1. Al2SnO4F2 (Pnma, No. 62), evaluated at temperature T = 300 K: r²SCAN lattice thermal conductivity along the a axis 8.1 W m⁻¹ K⁻¹, lattice thermal conductivity κl in the b direction 9.2 W m⁻¹ K⁻¹, κ_lat (c axis) 7.9 W m⁻¹ K⁻¹
2. scandium monotelluride (ScTe) (P63/mmc, No. 194), evaluated at temperature T = 600 K: r²SCAN (remark: metallic, and in good metals electrons carry most of the heat; by r2SCAN, their part is 9 W/(m K) at 300 K; the lattice part leaves out scattering by electrons, so may be too high) lattice thermal conductivity κL 2.5 W m⁻¹ K⁻¹, κ_lat without phonon-isotope scattering 2.5 W m⁻¹ K⁻¹, κph with boundary scattering for 100 nm grains 1.9 W m⁻¹ K⁻¹, lattice thermal diffusivity 1.5 mm²/s, volumetric heat capacity at constant volume 1.61 MJ/(m³ K), mode-heat-capacity-weighted average anharmonic linewidth as a percentage of frequency 5.4
3. Zn2Sn2As3N (C2), at 300 K: r²SCAN lattice thermal conductivity along the a axis 10 W m⁻¹ K⁻¹, lattice thermal conductivity κl in the b direction 9.4 W m⁻¹ K⁻¹, κ_lat (c axis) 9.5 W m⁻¹ K⁻¹
4. Ag3NbSe4 (P-43m, No. 215), evaluated at temperature T = 300 K: r2SCAN+rVV10 lattice thermal conductivity κL 1.8 W m⁻¹ K⁻¹, κ_lat without phonon-isotope scattering 1.8 W m⁻¹ K⁻¹, κph with boundary scattering for 100 nm grains 1.1 W m⁻¹ K⁻¹, lattice thermal diffusivity 1.3 mm²/s, volumetric heat capacity at constant volume 1.37 MJ/(m³ K), mode-heat-capacity-weighted average anharmonic linewidth as a percentage of frequency 2.8
5. K2Cu3US5 (Cmcm, No. 63), evaluated at temperature T = 300 K: r²SCAN (remark: metallic, and in good metals electrons carry most of the heat; the lattice part leaves out scattering by electrons, so may be too high) lattice thermal conductivity along the a axis 2.6 W m⁻¹ K⁻¹, lattice thermal conductivity κl in the b direction 0.71 W m⁻¹ K⁻¹, κ_lat (c axis) 1.0 W m⁻¹ K⁻¹
6. BaTa2O6 (P-31m), at 600 K: r²SCAN lattice thermal conductivity along the a axis 2.1 W m⁻¹ K⁻¹, lattice thermal conductivity κl in the b direction 2.1 W m⁻¹ K⁻¹, κ_lat (c axis) 1.0 W m⁻¹ K⁻¹
7. Ba6Re2ON6 (R-3), at 300 K: r²SCAN (remark: metallic, and in good metals electrons carry most of the heat; the lattice part leaves out scattering by electrons, so may be too high) lattice thermal conductivity along the a axis 1.8 W m⁻¹ K⁻¹, lattice thermal conductivity κl in the b direction 1.8 W m⁻¹ K⁻¹, κ_lat (c axis) 1.2 W m⁻¹ K⁻¹
8. tribasic barium phosphate (Ba3(PO4)2) (R-3m, No. 166), evaluated at temperature T = 300 K: r²SCAN lattice thermal conductivity along the a axis 1.8 W m⁻¹ K⁻¹, lattice thermal conductivity κl in the b direction 1.8 W m⁻¹ K⁻¹, κ_lat (c axis) 2.2 W m⁻¹ K⁻¹
9. Cu2SiSeS2 (Imm2, No. 44), evaluated at temperature T = 600 K: r²SCAN lattice thermal conductivity κL 2.2 W m⁻¹ K⁻¹, κ_lat without phonon-isotope scattering 2.2 W m⁻¹ K⁻¹, κph with boundary scattering for 100 nm grains 1.4 W m⁻¹ K⁻¹, lattice thermal diffusivity 1.0 mm²/s, volumetric heat capacity at constant volume 2.17 MJ/(m³ K), mode-heat-capacity-weighted average anharmonic linewidth as a percentage of frequency 7.4